{"formula": "NaLiBe₂F₆", "sg": "P4₂/nnm", "xc": "r²SCAN+rVV10", "cell volume per atom [Å³ per atom]": 17.9}
{"formula": "Au₂Al", "sg": "Pnma", "xc": "r²SCAN", "E_f [eV/atom]": -0.32, "experiment": "Au2Al (γ): formation enthalpy -104.7 kJ/mol"}
{"formula": "NaNi₂As₂", "sg": "C2/m", "xc": "r²SCAN", "density [g/cm^3]": 5.91, "atomisation energy per atom [eV/atom]": 3.62, "DOS(E_F) [per eV per atom]": 0.428}
{"formula": "TaTiGe₂Si₂", "sg": "F222", "xc": "r²SCAN", "lowest zone-centre optic mode frequency (negative when imaginary) [cm⁻¹]": 125.9}